1. Cs2EuBr4 (I4/mmm): r2SCAN+rVV10 crystallographic density D_x 4.02 g/cm3, ΔE vs. competing phases 41 meV/atom, cohesive energy 3.56 eV/atom
2. orthorhombic HB3O4 (No. 24): r2SCAN crystallographic density D_x 0.93 g/cm3, ΔE vs. competing phases 60 meV/atom, cohesive energy 6.10 eV/atom
3. KCoN (P42/mmc): r2SCAN crystallographic density D_x 3.26 g/cm3, cohesive energy 3.39 eV/atom
4. tetragonal PtPdMg2 (No. 123): r2SCAN crystallographic density D_x 9.35 g/cm3, ΔE vs. competing phases 5 meV/atom, cohesive energy 4.12 eV/atom, total density of states (TDOS) at E_F 0.21 per eV per atom
5. rhombohedral Mn6Pb6O19 (No. 166): r2SCAN+U crystallographic density D_x 7.79 g/cm3, total density of states (TDOS) at E_F 0.187 per eV per atom
6. rhombohedral Ti2CBr2 (No. 166): r2SCAN+D3 crystallographic density D_x 5.20 g/cm3, ΔE vs. competing phases -51 meV/atom, total density of states (TDOS) at E_F 0.24 per eV per atom
7. monoclinic Ta2B2O11C2 (No. 8): PBE crystallographic density D_x 3.16 g/cm3, ΔE vs. competing phases 66 meV/atom, cohesive energy 6.81 eV/atom
8. hcp zinc (No. 194): r2SCAN crystallographic density D_x 7.57 g/cm3, cohesive energy 1.47 eV/atom, total density of states (TDOS) at E_F 0.18 per eV per atom [measured: density = 7130 kg/m³, or 7.13 g/cm³ (293 K), cohesive energy = 131 kJ/mol, or 1.36 eV per atom (heat of sublimation)]
9. tetragonal InCu5Ti2 (No. 123): r2SCAN crystallographic density D_x 7.99 g/cm3, cohesive energy 4.02 eV/atom, total density of states (TDOS) at E_F 0.43 per eV per atom
10. Li(NH3)Cl (Pmn21): r2SCAN+rVV10 crystallographic density D_x 1.38 g/cm3, ΔE vs. competing phases -20 meV/atom, cohesive energy 3.43 eV/atom
11. tetragonal Ni2Y12Lu3 (No. 139): r2SCAN crystallographic density D_x 5.65 g/cm3, ΔE vs. competing phases 125 meV/atom, cohesive energy 4.20 eV/atom, total density of states (TDOS) at E_F 0.84 per eV per atom
12. monoclinic strontium mononitride (SrN) (No. 12): r2SCAN crystallographic density D_x 3.95 g/cm3, ΔE vs. competing phases -11 meV/atom, cohesive energy 3.97 eV/atom
13. NaMn2AgBi2 (P4mm): r2SCAN+rVV10 crystallographic density D_x 7.75 g/cm3, cohesive energy 2.82 eV/atom, total density of states (TDOS) at E_F 0.278 per eV per atom
14. rhombohedral InMg2LaTe4 (No. 160): r2SCAN+rVV10 crystallographic density D_x 4.73 g/cm3, ΔE vs. competing phases 120 meV/atom, cohesive energy 3.62 eV/atom
15. tetragonal Ir3Zr4Sc2Y (No. 127): r2SCAN crystallographic density D_x 8.57 g/cm3, ΔE vs. competing phases 125 meV/atom, cohesive energy 6.26 eV/atom, total density of states (TDOS) at E_F 0.97 per eV per atom
16. rhombohedral Ba10N5BrCl4 (No. 166): r2SCAN+rVV10 crystallographic density D_x 5.01 g/cm3, ΔE vs. competing phases 0 meV/atom, cohesive energy 4.28 eV/atom